DFT results

K$_{2}$Li$_{4}$UO$_{6}$ (potassium lithium uranium oxide) [P$\bar{3}$m1, trigonal]
functional: r²SCAN
unit cell volume: 176.4 Å³
number of formula units Z: 1